GGA-PBEsol predicts that PdNiAuIn$_{2}$ in No. 156 (remark: without LO-TO splitting) has a highest Γ-point phonon frequency of 234 1/cm.
r²SCAN predicts that D1a WNi$_{4}$ (remark: without LO-TO splitting) has a highest Γ-point phonon frequency of 270 1/cm.
GGA-PBEsol predicts that LaPt$_{2}$Ga in No. 166 (remark: without LO-TO splitting) has a highest Γ-point phonon frequency of 207 1/cm.
GGA-PBEsol predicts that Nb$_{3}$TaCo$_{4}$ in No. 123 (remark: without LO-TO splitting) has a highest Γ-point phonon frequency of 232 1/cm.